Calculated properties

Crystal & Symmetry & Theory & Magnetic moment per formula unit [μB] \\
\hline
KH2PO4 & Fdd2 & r²SCAN & 0.00 \\